DFT results

r²SCAN predicts that LiIrPbH6 (F-43m) has a density of 7.03 g/cm^3, an energy relative to the most stable decomposition products of 9 meV per atom and an energy of cohesion of 3.03 eV/atom.
r²SCAN gives NaYTc2O6 (P21/m) a density of 5.86 g/cm^3, an energy relative to the most stable decomposition products of -4 meV per atom and an energy of cohesion of 5.78 eV/atom.
PBEsol predicts that CsInSe3 (P21/c) has a density of 4.649 g/cm^3, an average distance from each atom to its closest neighbor of 2.720 Å, an a-axis length of 7.966 Å, a lattice parameter b of 11.84 Å, a lattice parameter c of 7.356 Å and an angle between the a and c axes of the conventional cell of 93.36 °.
r²SCAN gives bcc iron a density of 7.88 g/cm^3, an energy relative to the most stable decomposition products of 0 meV per atom, an energy of cohesion of 4.66 eV/atom and a N(E_F) of 0.73 per eV per atom. Experimentally, it has a density of 7.87 g/cm³ (α, bcc, 298 K) and a cohesive energy of 4.31 eV per atom (298 K).
PBE predicts that Ti4ReOs2Pt (I4/mmm) has a density of 13.10 g/cm^3, an energy relative to the most stable decomposition products of 23 meV per atom, an energy of cohesion of 7.09 eV/atom and a N(E_F) of 0.46 per eV per atom.
r²SCAN gives LiSiB (P63mc) a density of 2.45 g/cm^3, an energy relative to the most stable decomposition products of 109 meV per atom and an energy of cohesion of 4.25 eV/atom.
r²SCAN predicts that Co3Zn2 (P41212) has a density of 8.52 g/cm^3, an energy of cohesion of 3.42 eV/atom and a N(E_F) of 0.44 per eV per atom.
r²SCAN+rVV10 gives LiMg2InSe4 (Pmn21) a density of 3.88 g/cm^3, an energy relative to the most stable decomposition products of 13 meV per atom and an energy of cohesion of 3.58 eV/atom.
r²SCAN predicts that Li2CuSi (F-43m) has a density of 3.58 g/cm^3, an energy relative to the most stable decomposition products of -15 meV per atom, an energy of cohesion of 3.21 eV/atom and a N(E_F) of 0.25 per eV per atom.
r²SCAN gives CaPtRh2O6 (C2/m) a density of 6.86 g/cm^3, an energy relative to the most stable decomposition products of 52 meV per atom and an energy of cohesion of 4.90 eV/atom.
r²SCAN predicts that ordered K0.5Na0.5Mo3Se3 (P-6) has a density of 5.87 g/cm^3, an energy relative to the most stable decomposition products of 5 meV per atom, an energy of cohesion of 4.43 eV/atom and a N(E_F) of 0.01 per eV per atom.
r²SCAN+rVV10 gives CoFeS4 (P21/c) a density of 4.88 g/cm^3, an energy relative to the most stable decomposition products of 23 meV per atom, an energy of cohesion of 4.22 eV/atom and a N(E_F) of 0.13 per eV per atom.
r²SCAN+rVV10 predicts that YInCl4 (P2/c) has a density of 3.18 g/cm^3, an energy relative to the most stable decomposition products of 50 meV per atom and an energy of cohesion of 4.14 eV/atom.
r²SCAN gives TmMg9 (P4/m) a density of 2.77 g/cm^3, an energy relative to the most stable decomposition products of 37 meV per atom and a N(E_F) of 0.53 per eV per atom.
r²SCAN gives KCuO2 (Cmcm) (no spin) a density of 3.24 g/cm^3 and an energy of cohesion of 3.77 eV/atom.
rev-vdW-DF2 predicts that NaOH·H2O (Pc) has a density of 1.86 g/cm^3 and an energy relative to the most stable decomposition products of 12 meV per atom. As measured, NaOH(H2O) (Pbca) has a density of 1710 kg/m³.
r²SCAN predicts that Cs4(N3)3Br (P42/mmc) has a density of 3.60 g/cm^3, an energy relative to the most stable decomposition products of 6 meV per atom and an energy of cohesion of 3.82 eV/atom.
r²SCAN gives double perovskite La2MgRhO6 a density of 6.76 g/cm^3, an energy relative to the most stable decomposition products of -34 meV per atom and an energy of cohesion of 6.00 eV/atom.
r²SCAN+U gives Na2Li3Mn3O8 (P2/m) a density of 3.71 g/cm^3 and an energy relative to the most stable decomposition products of 96 meV per atom.
r²SCAN predicts that K2CoO2 (Ibam) has a density of 3.39 g/cm^3, an energy relative to the most stable decomposition products of 110 meV per atom and an energy of cohesion of 3.69 eV/atom.
r²SCAN gives hexagonal potassium bismuthide (P63/mmc) a density of 2.99 g/cm^3, an energy relative to the most stable decomposition products of -113 meV per atom and an energy of cohesion of 1.72 eV/atom. Measurements on it find a density of 2.98 g/cm³ (hexagonal, calculated density).
r²SCAN+U gives Sr13Ni8O16(PO4)8 (C2/m) a density of 4.46 g/cm^3, an energy relative to the most stable decomposition products of 55 meV per atom and a N(E_F) of 0.21 per eV per atom.
r²SCAN gives NaFeO2 (sodium ferrite) (Fd-3m) a density of 4.44 g/cm^3 and an energy of cohesion of 4.57 eV/atom. Experimentally, NaFeO2 (phase not stated) has a density of 4.05 g/cm³.
r²SCAN predicts that Eu3In2C2 (I4/mmm) has a density of 6.65 g/cm^3, an energy of cohesion of 4.08 eV/atom and a N(E_F) of 0.66 per eV per atom.